Computed values

DFT-r2SCAN gives CsSm₂CuSe₄ (space group Cmcm, no. 63) (remark: 4f levels left out) a fixed-lattice el-ph contribution to dE_g/dT at room temperature of -0.33 meV/K, a zero-point vibrational correction to the bandgap without lattice expansion of -91 meV and a constant-volume vibrational band-gap renormalisation at room temperature of -158 meV. DFT-r2SCAN predicts that β-calcium tetraborate has a fixed-lattice el-ph contribution to dE_g/dT at room temperature of -0.72 meV/K, a zero-point vibrational correction to the bandgap without lattice expansion of -860 meV and a constant-volume vibrational band-gap renormalisation at room temperature of -983 meV. DFT-r2SCAN gives Mg₂FeH₆ (dimagnesium iron hexahydride) (space group Fm3̄m, no. 225) a rate of change of band-gap energy with temperature at room temperature of -0.61 meV/K, a zero-point motion correction to the bandgap of -521 meV, an E_g(300 K) − E_g(static lattice) of -613 meV, an E_g(300 K) − E_g(0 K) of -92 meV and an average electronic dielectric constant of 4.80. DFT-r2SCAN gives Y3GaO6 (space group Cmc21) a rate of change of band-gap energy with temperature at room temperature of -0.91 meV/K, a zero-point motion correction to the bandgap of -541 meV, an E_g(300 K) − E_g(static lattice) of -690 meV, an E_g(300 K) − E_g(0 K) of -149 meV and an average electronic dielectric constant of 3.80. DFT-r2SCAN gives In₆WO₁₂ (space group R3̄, no. 148) a fixed-lattice el-ph contribution to dE_g/dT at room temperature of -0.81 meV/K, a zero-point vibrational correction to the bandgap without lattice expansion of -484 meV and a constant-volume vibrational band-gap renormalisation at room temperature of -629 meV. DFT-r2SCAN predicts that monoclinic zinc diarsenide has a fixed-lattice el-ph contribution to dE_g/dT at room temperature of -0.23 meV/K, a zero-point vibrational correction to the bandgap without lattice expansion of -34 meV and a constant-volume vibrational band-gap renormalisation at room temperature of -84 meV. DFT-r2SCAN predicts that Zn₄Se₃S (space group P4̄3m, no. 215) has a rate of change of band-gap energy with temperature at room temperature of -0.43 meV/K, a zero-point motion correction to the bandgap of -90 meV, an E_g(300 K) − E_g(static lattice) of -176 meV, an E_g(300 K) − E_g(0 K) of -86 meV and an average electronic dielectric constant of 6.20. DFT-r2SCAN predicts that ZnGeAsP (space group I2₁2₁2₁, no. 24) has a rate of change of band-gap energy with temperature at room temperature of -0.33 meV/K, a zero-point motion correction to the bandgap of -60 meV, an E_g(300 K) − E_g(static lattice) of -124 meV, an E_g(300 K) − E_g(0 K) of -64 meV and an average electronic dielectric constant of 11.80. DFT-r2SCAN gives BaCa₂MgSi₂O₈ (space group P3̄, no. 147) a fixed-lattice el-ph contribution to dE_g/dT at room temperature of -1.24 meV/K, a zero-point vibrational correction to the bandgap without lattice expansion of -699 meV and a constant-volume vibrational band-gap renormalisation at room temperature of -913 meV.